* Ba<sub>3</sub>Mg<sub>2</sub>As<sub>4</sub> [C2/m, no. 12], Ba-site Rb (6-fold site), sublattice concentration 1/12: GAM substitution energy 1.1 eV
* MgZn<sub>2</sub>Te<sub>3</sub> [Cmc2<sub>1</sub>, no. 36]: PBEsol lowest optical phonon at the zone centre (negative if imaginary) 32.70 cm⁻¹, mean lattice thermal conductivity at 300 K 7.142 W/(m K), mean lattice thermal conductivity at 300 K with a single isotope of each element 7.324 W/(m K)
* Ca<sub>6</sub>TiO<sub>8</sub> [Fm-3m, no. 225], neutral vacancy on the O sublattice, at the O-rich extreme: r2SCAN formation energy 6.8 eV
* BaZrGe2O7 [C2]: r2SCAN switching barrier upper bound 451 meV/atom, ideal switching field upper bound 116 MV/cm, non-polar reference's energy above the crystal 451 meV/atom
* manganese selenite (MnSeO<sub>3</sub>) [Pnma, no. 62]: r2SCANh formation energy -1.4 eV per atom; vs experiment: MnSeO3 (amorphous): formation enthalpy -165.9 kcal/mol (298 K, solution calorimetry)
* Ca<sub>2</sub>ZnN<sub>2</sub> [I4/mmm, no. 139]: r2SCAN highest polar longitudinal frequency 794 cm-1
* La5ZnSi2 [I4/mcm]: r2SCAN magnetisation 0.024 T, spin polarisation at Fermi level -13 %
* Al<sub>2</sub>O<sub>3</sub>-TiO<sub>2</sub>-MgO-SiO<sub>2</sub> glass (29.9 mol% Al<sub>2</sub>O<sub>3</sub>, 19.5 mol% MgO and 19.5 mol% SiO<sub>2</sub>, balance TiO<sub>2</sub>): r2SCAN with HSE06's shift (remark: a learned potential made the glass) theoretical Tauc gap 4.448 eV, refractive index at 633 nm 1.824
* Er<sub>3</sub>CuSnS<sub>7</sub> [P6<sub>3</sub>, no. 173], (10-10) slab, top layer a half layer of Cu, then S: r2SCAN outer atoms move out from slab middle (Cu) -0.79 Å
* Sc<sub>3</sub>CoC<sub>4</sub>/ZnS(110) Schottky contact: r2SCAN interface energy -0.61 J/m²
* CsK<sub>2</sub>CrO<sub>4</sub> [I-42m, no. 121]: r2SCAN+U magnetic moment 0.1 μB per atom
* Ra2U2O7 [Cmcm]: r2SCAN+U volume 18 Å³ per atom
* vanadium antimonide (VSb) [Pmma, no. 51], 121Sb nuclear gamma resonance (NGR) spectrum: r2SCAN+rVV10 mean isomer shift against InSb -1.01 mm/s
* orthorhombic NbIBrCl2 [#71]: r2SCAN+rVV10 volume 29 Å³ per atom
* potassium barium phosphate (KBaPO<sub>4</sub>) [Pnma, no. 62], positive charge carriers (holes): HSE06 with spin–orbit coupling (remark: The holes are so heavy that they may hop rather than move in bands, which the calculation assumes) highest power factor over relaxation time (300 K) 14 ×10¹⁰ W/(m K² s), highest power factor over relaxation time (600 K) 16 ×10¹⁰ W/(m K² s)
* Sr2PN3 [Cmce], electrons: r2SCAN with spin–orbit coupling Seebeck coefficient at 300 K (doping 1e+18 per cm³) -439 μV/K, Seebeck coefficient at 300 K (doping 1e+19 per cm³) -248 μV/K, Seebeck coefficient at 300 K (doping 1e+20 per cm³) -110 μV/K, Seebeck coefficient at 300 K (doping 1e+21 per cm³) -42 μV/K